Experiment gives SiSe2 (phase not stated) a band gap of 2.4 eV. According to QSGW, SiSe2 in Ibam, no. 72 has a calculated band gap Eg of 4.01 eV. At the HSE06 level, the strontium palladium oxide Sr4PdO6 in R-3c, no. 167 shows a calculated band gap Eg of 3.32 eV. Measurements on SrTiO3 (perovskite) find a band gap of 3.2 eV (approximate value). According to GW (G0W0 from r²SCAN), the strontium titanium oxide SrTiO3 in P63/mmc, no. 194 has a calculated band gap Eg of 3.67 eV. According to HSE12s, the (010) surface of Cu6Zn5Al in Cmmm (18.9 Å film) has a calculated band gap Eg of 0.00 eV. At the HSE06 level, the beryllium zinc sulfide BeZn3S4 in P-43m, no. 215 shows a calculated band gap Eg of 4.04 eV. At the HSE06+D3(BJ) level, BiSb3SeTe5 in R3m, no. 160 shows a calculated band gap Eg of 0.43 eV. At the HISS level, the hafnium molybdenum germanide HfMoGe in Pnma, no. 62 shows a calculated band gap Eg of 0.00 eV. At the PBEsol level, LaYCu2S2Te2 in Pc shows a calculated band gap Eg of 0.39 eV. Experiment gives PbSe (Fm-3m) a band gap of 0.28 eV (300 K, direct). At the MN12-SX level, rocksalt PbSe in Fm-3m, no. 225 shows a calculated band gap Eg of 1.13 eV. At the HSE06 level, Sr5TeSe4 in I4/m shows a calculated band gap Eg of 2.89 eV. According to r2SCAN, YbNiCu4 intermetallic in F-43m, no. 216 has a calculated band gap Eg of 0.00 eV. At the AM05+SOC level, NbCo2Ir intermetallic in Fm-3m, no. 225 (on the lattice of NbCo2Al) shows a calculated band gap Eg of 0.00 eV.